Task: estimate the r2SCAN result for cubic EuHg2In (space group Fm-3m).
Answer: closest Eu–Hg contact distance 3.20 Å and closest Hg–In contact distance 3.20 Å

Task: estimate the LDA result for cubic ScZrRuCo (space group F-43m) (cell parameters taken from ScZrRuIr).
Answer: lowest optical-branch frequency at the BZ center (negative for an imaginary mode) 157.2 cm-1